At the r2SCAN meta-GGA level, tetragonal Ta2Nb4OsAu2 intermetallic [I4/mmm, no. 139] shows a volume of the conventional unit cell of 315.0 Å³, a number of formula units Z of 2 and a volume per atom of 17.50 Å³.

According to r2SCAN meta-GGA, Cu5Be10Co3Ga2O10 [P3m1] has a volume of the unit cell (30 atoms) of 262.8 Å³ and a volume per atom of 8.760 Å³.